Calculated properties

[r2SCAN] Zr5H8 in I4/m: resistivity times mean free path along worst axis = 20.7 ×10⁻¹⁶ Ω m²
[r2SCAN] rubidium silver lead fluoride Rb₃AgPb₂F₉ in P3̄m1, trigonal: mean Bader basin volume (Rb) = 28.7 Å³, mean Bader basin volume (Ag) = 16.2 Å³, mean Bader basin volume (Pb) = 19.6 Å³, mean Bader basin volume (F) = 17.5 Å³
[HSE06] silver ruthenium oxide Ag₄Ru₆O₁₉ in I23, cubic: calculated band gap = 0.00 eV
[r2SCAN] SiB₃ in Imma, orthorhombic: rms displacement along one axis at 0 K (Si) = 0.046 Å, rms displacement along one axis at 0 K (B) = 0.051 Å